Simulation summary

At the r2SCAN+rVV10 level, TiBrCl (space group R3m) shows a volume of the conventional unit cell (hexagonal axes, Z = 3) of 215.9 Å³.